First-principles data

## ScZr₂Au₆ [#12]
r2SCAN meta-GGA results
field gradient Vzz (Sc): 0.60 ×10²¹ V/m²
field gradient's asymmetry (Sc): 1
quadrupole coupling size (Sc): 3.21 MHz
highest NQR line (Sc): 0.615 MHz
field gradient Vzz (Zr): 3.34 ×10²¹ V/m²
field gradient's asymmetry (Zr): 0.26